| compound | symmetry | functional | plasma frequency ω_p [eV] | v_F,rms [×10⁵ m/s] | ρ_0λ product [×10⁻¹⁶ Ω m²] | lowest Drude plasma frequency [eV] | highest plasma frequency ω_p in any direction [eV] | resistivity–mean free path product along the best axis [×10⁻¹⁶ Ω m²] |
|---|---|---|---|---|---|---|---|---|
| V3Mn2Al2 | R-3m, #166 | r²SCAN | 1.51 | 2.65 | 63.7 | 1.39 | 1.56 | 63.3 |
| VMo2Cr | P4/mmm | r²SCAN | 6.68 | 7.10 | 8.45 | 6.64 | 6.76 | 8.30 |
| Sr2RhPtSn4 | Amm2, #38 | r²SCAN | 4.28 | 6.91 | 19.2 | 3.79 | 4.58 | 16.8 |
| TaS3 | C2/m | r2SCAN+rVV10 | 2.04 | 5.58 | 66.2 | 0.35 | 3.43 | 23.3 |
| Sc4CoPd2Ag | R-3m | r²SCAN | 2.87 | 3.31 | 21.2 | 2.10 | 3.19 | 17.5 |
| Sr2La3Si7 | P-62m | r²SCAN | 2.09 | 3.40 | 43.2 | 1.24 | 3.17 | 18.4 |
| NiAu8Zn2 | C2/m, #12 | r²SCAN | 5.74 | 7.63 | 12.1 | 5.03 | 6.18 | 10.5 |
| Y4PdSe3 | Cmmm, #65 | r²SCAN | 2.85 | 3.98 | 25.4 | 2.54 | 3.28 | 19.6 |
| Hf3Zr3MnTe2 | P-62m, #189 | r²SCAN | 2.54 | 3.27 | 26.6 | 1.49 | 3.86 | 12.0 |
| HgIn2Te2 | P2_1/m, #11 | r2SCAN+rVV10 | 4.28 | 7.86 | 22.3 | 3.96 | 4.72 | 18.8 |
| Sr2PtBiN | P4/mmm, #123 | r2SCAN+rVV10 | 4.82 | 9.19 | 19.7 | 1.38 | 8.11 | 7.05 |
| YMg7Zn5 | Imm2, #44 | r²SCAN | 4.65 | 7.55 | 18.8 | 3.97 | 5.77 | 13.3 |
| KPuIrO6 | Imma, #74 | r2SCAN+U | 1.51 | 2.77 | 67.0 | 0.89 | 2.28 | 34.3 |
| Ba2GaBiSb | Pmmn, #59 | r2SCAN+rVV10 | 3.16 | 5.76 | 33.3 | 0.99 | 4.92 | 16.1 |
| MnRhIrPt | Pmmm, #47 | r²SCAN | 4.82 | 4.38 | 10.2 | 4.62 | 4.96 | 9.77 |
| La3Ge4 | Cmcm, #63 | r²SCAN | 2.21 | 3.39 | 37.2 | 1.65 | 2.51 | 28.3 |